Simulation summary

Ca2PbSb2 (Immm); r2SCAN; cell volume V (Z = 2): 303.4 Å³
MnGa2Se4 (I-42m); PBE (remark: not the ground state); cell volume V: 357.8 Å³; number of formula units Z: 2; volume per atom: 25.56 Å³